## GaAl₂As₃ (Pmn2₁), (1 0 0) face, 8.0 Å thick
HSE06 results
average nearest-neighbor distance: 2.435 angstrom
geometric slab thickness excluding atomic radii: 6.518 angstrom
shortest interatomic distance: 2.422 angstrom

## Ba₃SiO (Pnma), (0 0 1) face, 7.4 Å thick
HSE06 results
average nearest-neighbor distance: 2.714 angstrom
geometric slab thickness excluding atomic radii: 6.405 angstrom
shortest interatomic distance: 2.452 angstrom

## FeBi₂ (I4/mcm), (1 0 1) face, 4.4 Å thick
PBEsol results
average nearest-neighbor distance: 2.563 angstrom
geometric slab thickness excluding atomic radii: 2.878 angstrom
shortest interatomic distance: 2.226 angstrom

## K₂ThSnS₄ (P2/m), in the Tl₂ThSnS₄ lattice
r2SCAN results
average nearest-neighbor distance: 2.918 angstrom
average distance from the K site to its 6 nearest neighbors: 3.251 angstrom

## PtAg2Cu (Cmmm), on the lattice of PtPd2Cu
r2SCAN results
average nearest-neighbor distance: 2.696 angstrom
average distance from the Ag site to its 12 nearest neighbors: 2.721 angstrom

## Ti6Al2As (P-62m), on the lattice of Ti6Ga2As
r2SCAN results
average nearest-neighbor distance: 2.622 angstrom
average distance from the Al site to its 9 nearest neighbors: 2.713 angstrom

## TiAu2Cu (P4/mmm), (110) surface, 4.2 Å film
r2SCAN results
average nearest-neighbor distance: 2.658 angstrom
geometric slab thickness excluding atomic radii: 2.292 angstrom
shortest interatomic distance: 2.631 angstrom

## Ga₂SeS (Pmn2₁), atomically thin sheet, 2 layers thick
HSE06+D3 results
average nearest-neighbor distance: 2.364 angstrom
geometric thickness (center to center of the outermost atoms): 12.99 angstrom
average interlayer distance d: 8.134 angstrom